First-principles data

K₂Fe₂NpO₆ (space group Cm) by r²SCAN+U → Fe-projected spin moment magnitude from a calculation with spin-orbit coupling 3.46 μB, Np-projected spin moment magnitude from a calculation with spin-orbit coupling 1.05 μB
Fr4Cu3F10 (space group C2/m) by DFT (r2SCAN) → Cu-projected spin moment magnitude from a calculation with spin-orbit coupling 0.75 μB, total spin magnetic moment with spin-orbit coupling 2.99 μB per formula unit
C₁₀H₂₂I₂N₁₀NiS₂ (space group P1̄) by r²SCAN+rVV10 → Ni-projected spin moment magnitude from a calculation with spin-orbit coupling 1.62 μB, total spin magnetic moment with spin-orbit coupling 2.00 μB per formula unit